r2SCAN+U+rVV10 predicts that TiTl₂KCl₆ (P1̄) has a total magnetic moment per formula unit of 1.0 μB.